Calculated properties

Calculations on In5MnPt6 (space group Immm, No. 71) with HSE yield a unit cell volume of 415.8 Å³ and a number of atoms in the cell of 24.

With HISS, we obtain for Sc2Zr2Se3S3 (space group Pm) a cell volume (10 atoms) of 229.2 Å³.

With PET-MAD-S 1.6 (machine-learned potential), we obtain for Heusler Ag2LiSn (space group Fm-3m, No. 225) a conventional cell volume of 289.4 Å³ and a number of formula units Z of 4.

Calculations on AsLaSeSr (space group R3m, No. 160) with PET-MAD-S 1.6+D3(BJ) (machine-learned potential) yield a volume of the conventional unit cell (hexagonal axes, Z = 3) of 358.3 Å³.

Calculations on Nb3Ru (space group P4/mmm) with r2SCAN+SOC yield a cell volume V of 67.47 Å³, a number of atoms in the cell of 4 and a volume per atom of 16.87 Å³.

Calculations on Ga2O6ScY (space group P-3, No. 147) with MACE-MPA-0 (machine-learned potential) yield a cell volume of 358.9 Å³ and a number of formula units Z of 3.

Calculations on Nb5Ru4V (space group P4/mmm, No. 123) with r²SCAN yield a cell volume V (Z = 1) of 157.4 Å³ and a volume per atom of 15.74 Å³.

With r²SCAN, we obtain for CdLiPd2 (space group P4/mmm, No. 123) a unit-cell volume (Z = 1) of 61.84 Å³.

With r2SCAN+SOC, we obtain for AgAuSe2 (space group C2/m, No. 12) a unit cell volume (8 atoms) of 186.2 Å³.

With r2SCAN+U+rVV10, we obtain for sodium tetrachlorocobaltate (space group Pnma, No. 62) a volume of the unit cell (28 atoms) of 681.8 Å³.

With EAM (force field), we obtain for CoFe2 (space group Cmmm, No. 65) a unit-cell volume of 137.7 Å³ and a number of formula units Z of 4.

Calculations on Ca2FeTeO6 (space group Fm-3m) with SevenNet-l3i5 (machine-learned potential) yield a cell volume (40 atoms) of 515.1 Å³ and a volume per atom of 12.88 Å³.

With r2SCAN+rVV10, we obtain for TlLuZr3S8 (space group R-3m) a volume of the conventional unit cell (hexagonal axes) of 1090 Å³ and a number of formula units Z of 3.

With GGA-PBE, we obtain for NbO4Ti (space group Cmmm, No. 65) a volume of the conventional unit cell of 136.2 Å³ and a number of atoms in the cell of 12.

With r2SCAN+D3(BJ), we obtain for Se4Sn2Te2Zr (space group P3m1, No. 156) a unit-cell volume (9 atoms) of 251.3 Å³ and a volume per atom of 27.93 Å³.

With DFT-LDA, we obtain for CoNi3Si2 (space group Pmc21, No. 26) a unit cell volume of 123.6 Å³, a number of atoms in the cell of 12 and a volume per atom of 10.30 Å³.

With MACE-MPA-0 (machine-learned potential), we obtain for Cu2Hf5Mo (space group I4/mmm, No. 139) a volume of the unit cell (Z = 2) of 302.2 Å³.

With r²SCAN, we obtain for CsF3Rb (space group Cm, No. 8) a unit cell volume of 223.0 Å³, a number of formula units Z of 2 and a volume per atom of 22.30 Å³.

With GGA-PBE, we obtain for GeIn2Na2Se6 (space group Cc, No. 9) a unit cell volume of 1342 Å³ and a number of formula units Z of 4.

Calculations on K2S (space group Fm-3m) with vdW-DF-cx yield a cell volume (12 atoms) of 405.2 Å³.

Calculations on FeMnNi (space group P3m1, No. 156) with MEAM (force field) yield a cell volume V (3 atoms) of 35.24 Å³.

Calculations on Ni2Al3 (space group I4/mmm) with r²SCAN yield a volume of the conventional unit cell of 124.2 Å³, a number of atoms in the cell of 10 and a volume per atom of 12.42 Å³.

With SevenNet-l3i5 (machine-learned potential), we obtain for MnP-type NiSi (space group Pnma) a unit-cell volume (8 atoms) of 97.53 Å³.

With PET-OMAD-S (machine-learned potential), we obtain for Sb4Sc3Y (space group R-3m, No. 166) a cell volume (hexagonal axes) of 610.8 Å³ and a number of formula units Z of 3.

Calculations on NaSbBr6 (space group R-3) with r2SCAN+rVV10 yield a unit cell volume (hexagonal axes) of 737.3 Å³ and a number of atoms in the cell of 24.

With RPBE, we obtain for tungsten phosphide (space group P-6m2, No. 187) a unit cell volume of 29.76 Å³ and a number of atoms in the cell of 2.

With GGA-PBEsol, we obtain for AgAu3Te2Y4 (space group Imm2, No. 44) a unit cell volume of 513.6 Å³, a number of formula units Z of 2 and a volume per atom of 25.68 Å³.

Calculations on CrF6KNi (space group P42/mmc, No. 131) with GGA-PBE yield a volume of the conventional unit cell (18 atoms) of 250.2 Å³.

Calculations on low-temperature orthorhombic lanthanum cuprate with r2SCAN+U yield a unit cell volume of 383.3 Å³, a number of formula units Z of 4 and a volume per atom of 13.69 Å³.

Calculations on indium monotelluride (space group P63/mmc, No. 194) with MACE-MPA-0 (machine-learned potential) yield a cell volume V (Z = 2) of 126.6 Å³.

With r2SCAN+D3(BJ), we obtain for AsCl6NS2 (space group Immm, No. 71) a volume of the unit cell (20 atoms) of 478.4 Å³.

With GGA-PBEsol, we obtain for HfO6Pb2Sn (space group P4/mmm, No. 123) a unit cell volume (Z = 1) of 139.0 Å³ and a volume per atom of 13.90 Å³.